Calculated properties

SnGeO₄ [Cmmm]
functional: rigid-ion Morse (force field)
volume: 10.6 Å³/atom

ThTiO₄ [I4₁/a]
functional: r2SCAN meta-GGA
energy above competing phases: 17 meV/atom